Within PBEsol, quasi-harmonic to first order, at constant pressure, with the electrons' part, if any, trigonal MoAl$_{11}$ in P$\bar{3}$1m is found to have a heat capacity at constant pressure at 300 K by PBEsol of 282 J/(mol K).

Within PBEsol, quasi-harmonic to first order, at constant pressure, with the electrons' part, if any, rhombohedral SmThN$_{2}$ in R$\bar{3}$m is found to have a heat capacity at constant pressure at 300 K by PBEsol of 90.0 J/(mol K).

monoclinic Tb$_{2}$Mo$_{2}$C$_{3}$ in C2/m was studied in PBEsol, quasi-harmonic to first order, at constant pressure, with the electrons' part, if any, where its heat capacity at constant pressure at 300 K by PBEsol equals 140.0 J/(mol K).

Within PBEsol, quasi-harmonic to first order, at constant pressure, with the electrons' part, if any, CuSe in F-43m is found to have a heat capacity at constant pressure at 300 K by PBEsol of 48.6 J/(mol K). When CuSe (α, P63/mmc) is measured, the heat capacity is 50.3 J/(mol K) (298.15 K, adiabatic shield calorimetry).

cubic BaPd$_{4}$Ge$_{12}$ in Im$\bar{3}$ was studied in PBEsol, quasi-harmonic to first order, at constant pressure, with the electrons' part, if any, where its heat capacity at constant pressure at 300 K by PBEsol equals 418 J/(mol K).

Within PBEsol, quasi-harmonic to first order, at constant pressure, orthorhombic nickel germanide (NiGe) is found to have a heat capacity at constant pressure at 300 K by PBEsol of 47.8 J/(mol K).

half-Heusler LiMgP in F$\bar{4}$3m was studied in PBEsol, quasi-harmonic to first order, at constant pressure, with the electrons' part, if any, where its heat capacity at constant pressure at 300 K by PBEsol equals 65.7 J/(mol K).

rhombohedral RbErO$_{2}$ in R$\bar{3}$m was studied in PBEsol, quasi-harmonic to first order, at constant pressure, where its heat capacity at constant pressure at 300 K by PBEsol equals 89.2 J/(mol K).

Within PBEsol, quasi-harmonic to first order, at constant pressure, cubic Sc$_{3}$SnB in Pm$\bar{3}$m is found to have a heat capacity at constant pressure at 300 K by PBEsol of 110.5 J/(mol K).

ZrMoP in P-62m was studied in PBEsol, quasi-harmonic to first order, at constant pressure, with the electrons' part, if any, where its heat capacity at constant pressure at 300 K by PBEsol equals 67.8 J/(mol K).

Within PBEsol, quasi-harmonic to first order, at constant pressure, with the electrons' part, if any, hexagonal Th$_{5}$Sb$_{4}$ in P6$_{3}$/mcm is found to have a heat capacity at constant pressure at 300 K by PBEsol of 227.7 J/(mol K).

Within PBEsol, quasi-harmonic to first order, at constant pressure, orthorhombic Cs$_{2}$NbPb$_{2}$Sn$_{3}$ in Cmcm is found to have a heat capacity at constant pressure at 300 K by PBEsol of 202.4 J/(mol K).

tetragonal PrNi$_{2}$As$_{2}$ in P4/nmm was studied in PBEsol, quasi-harmonic to first order, at constant pressure, with the electrons' part, if any, where its heat capacity at constant pressure at 300 K by PBEsol equals 122.0 J/(mol K).

Within PBEsol, quasi-harmonic to first order, at constant pressure, cubic LaB$_{6}$ (lanthanum hexaboride) in Pm$\bar{3}$m is found to have a heat capacity at constant pressure at 300 K by PBEsol of 97.3 J/(mol K). Experiment gives it a heat capacity of 96.9 J/(mol K) (298.15 K).

Within PBEsol, quasi-harmonic to first order, at constant pressure, tetragonal RbNaO in P4/nmm is found to have a heat capacity at constant pressure at 300 K by PBEsol of 74.4 J/(mol K).

tetragonal ThPtSi in I4$_{1}$md was studied in PBEsol, quasi-harmonic to first order, at constant pressure, with the electrons' part, if any, where its heat capacity at constant pressure at 300 K by PBEsol equals 72.6 J/(mol K).

Within PBEsol, quasi-harmonic to first order, at constant pressure, rhombohedral Zr$_{2}$TaCN$_{2}$ in R3m is found to have a heat capacity at constant pressure at 300 K by PBEsol of 116.4 J/(mol K).

cubic HoTl in Pm$\bar{3}$m was studied in PBEsol, quasi-harmonic to first order, at constant pressure, where its heat capacity at constant pressure at 300 K by PBEsol equals 51.8 J/(mol K).

Within PBEsol, quasi-harmonic to first order, at constant pressure, with the electrons' part, if any, monoclinic Zr$_{3}$C$_{2}$ in C2/c is found to have a heat capacity at constant pressure at 300 K by PBEsol of 101.0 J/(mol K).

Within PBEsol, quasi-harmonic to first order, at constant pressure, cubic HoP (holmium phosphide) in Fm$\bar{3}$m is found to have a heat capacity at constant pressure at 300 K by PBEsol of 46.6 J/(mol K).

rhombohedral Y$_{2}$PaNH$_{4}$ in R3m was studied in PBEsol, quasi-harmonic to first order, at constant pressure, where its heat capacity at constant pressure at 300 K by PBEsol equals 112.0 J/(mol K).

Within PBEsol, quasi-harmonic to first order, at constant pressure, with the electrons' part, if any, cubic Na$_{12}$BeTe$_{3}$F$_{8}$ in I$\bar{4}$3m is found to have a heat capacity at constant pressure at 300 K by PBEsol of 569 J/(mol K).

orthorhombic Ti$_{2}$MoSn in Cmcm was studied in PBEsol, quasi-harmonic to first order, at constant pressure, where its heat capacity at constant pressure at 300 K by PBEsol equals 94.8 J/(mol K).

tetragonal Zr$_{2}$Ga in I4/mcm was studied in PBEsol, quasi-harmonic to first order, at constant pressure, with the electrons' part, if any, where its heat capacity at constant pressure at 300 K by PBEsol equals 74.4 J/(mol K).